Computed values

When CuAu-ordered CuInTe2 (P-4m2) is calculated with r2SCAN+rVV10, the 298 K rms displacement ⟨u_c²⟩^(1/2) of copper atoms is 0.143 angstrom, the Cu RMS displacement ⊥ c at 298 K is 0.135 angstrom, the 298 K rms displacement ⟨u_c²⟩^(1/2) of indium atoms is 0.117 angstrom, the In RMS displacement ⊥ c at 298 K is 0.120 angstrom, the 298 K rms displacement ⟨u_c²⟩^(1/2) of tellurium atoms is 0.108 angstrom and the Te RMS displacement ⊥ c at 298 K is 0.113 angstrom.
We ran r2SCAN+U on LaCr3(BO3)4 (R32) and found that its 298 K rms displacement ⟨u_c²⟩^(1/2) of oxygen atoms is 0.090 angstrom and its O RMS displacement ⊥ c at 298 K is 0.076 angstrom.
We ran r2SCAN+U on AgCo2F6 (P-1) and found that its rms displacement of Ag along the a axis at 298 K is 0.094 angstrom, its RMS atomic displacement (Ag, b axis, 298 K) is 0.094 angstrom, its 298 K rms displacement ⟨u_c²⟩^(1/2) of silver atoms is 0.090 angstrom, its rms displacement of Co along the a axis at 298 K is 0.116 angstrom, its RMS atomic displacement (Co, b axis, 298 K) is 0.091 angstrom and its 298 K rms displacement ⟨u_c²⟩^(1/2) of cobalt atoms is 0.086 angstrom.
We ran DFT (r2SCAN) on Cu4HfSe4 (I-42m) and found that its 298 K rms displacement ⟨u_c²⟩^(1/2) of copper atoms is 0.122 angstrom, its Cu RMS displacement ⊥ c at 298 K is 0.125 angstrom, its 298 K rms displacement ⟨u_c²⟩^(1/2) of hafnium atoms is 0.077 angstrom, its Hf RMS displacement ⊥ c at 298 K is 0.075 angstrom, its 298 K rms displacement ⟨u_c²⟩^(1/2) of selenium atoms is 0.100 angstrom and its Se RMS displacement ⊥ c at 298 K is 0.098 angstrom.
When Cd2SnGeP4 (I-4) is calculated with DFT (r2SCAN), the 298 K rms displacement ⟨u_c²⟩^(1/2) of phosphorus atoms is 0.096 angstrom and the P RMS displacement ⊥ c at 298 K is 0.093 angstrom.
When dolomite-type MgSn(BO3)2 is calculated with DFT (r2SCAN), the 298 K rms displacement ⟨u_c²⟩^(1/2) of magnesium atoms is 0.072 angstrom, the Mg RMS displacement ⊥ c at 298 K is 0.070 angstrom, the 298 K rms displacement ⟨u_c²⟩^(1/2) of tin atoms is 0.059 angstrom, the Sn RMS displacement ⊥ c at 298 K is 0.053 angstrom, the 298 K rms displacement ⟨u_c²⟩^(1/2) of boron atoms is 0.072 angstrom and the B RMS displacement ⊥ c at 298 K is 0.061 angstrom.
When SrGa2B2O7 (Cmcm) is calculated with DFT (r2SCAN), the rms displacement of Sr along the a axis at 298 K is 0.091 angstrom, the RMS atomic displacement (Sr, b axis, 298 K) is 0.077 angstrom, the 298 K rms displacement ⟨u_c²⟩^(1/2) of strontium atoms is 0.108 angstrom, the rms displacement of Ga along the a axis at 298 K is 0.069 angstrom, the RMS atomic displacement (Ga, b axis, 298 K) is 0.079 angstrom and the 298 K rms displacement ⟨u_c²⟩^(1/2) of gallium atoms is 0.083 angstrom.
When Ba2WMoO8 (I-4) is calculated with DFT (r2SCAN), the 298 K rms displacement ⟨u_c²⟩^(1/2) of oxygen atoms is 0.123 angstrom and the O RMS displacement ⊥ c at 298 K is 0.122 angstrom.
We ran DFT (r2SCAN) on Li3Sc3ZrSe8 (R-3m) and found that its 298 K rms displacement ⟨u_c²⟩^(1/2) of lithium atoms is 0.175 angstrom, its Li RMS displacement ⊥ c at 298 K is 0.191 angstrom, its 298 K rms displacement ⟨u_c²⟩^(1/2) of scandium atoms is 0.111 angstrom, its Sc RMS displacement ⊥ c at 298 K is 0.089 angstrom, its 298 K rms displacement ⟨u_c²⟩^(1/2) of zirconium atoms is 0.120 angstrom and its Zr RMS displacement ⊥ c at 298 K is 0.093 angstrom.
When BaAsF (Cmcm) is calculated with r2SCAN+rVV10, the rms displacement of Ba along the a axis at 298 K is 0.094 angstrom, the RMS atomic displacement (Ba, b axis, 298 K) is 0.116 angstrom, the 298 K rms displacement ⟨u_c²⟩^(1/2) of barium atoms is 0.096 angstrom, the rms displacement of As along the a axis at 298 K is 0.128 angstrom, the RMS atomic displacement (As, b axis, 298 K) is 0.127 angstrom and the 298 K rms displacement ⟨u_c²⟩^(1/2) of arsenic atoms is 0.104 angstrom.
When Cs2SO4 (Pnma) is calculated with DFT (r2SCAN), the rms displacement of O along the a axis at 298 K is 0.163 angstrom, the RMS atomic displacement (O, b axis, 298 K) is 0.157 angstrom and the 298 K rms displacement ⟨u_c²⟩^(1/2) of oxygen atoms is 0.157 angstrom.
We ran DFT (r2SCAN) on Y2Zn17 (R-3m) and found that its 298 K rms displacement ⟨u_c²⟩^(1/2) of yttrium atoms is 0.079 angstrom, its Y RMS displacement ⊥ c at 298 K is 0.078 angstrom, its 298 K rms displacement ⟨u_c²⟩^(1/2) of zinc atoms is 0.090 angstrom and its Zn RMS displacement ⊥ c at 298 K is 0.097 angstrom.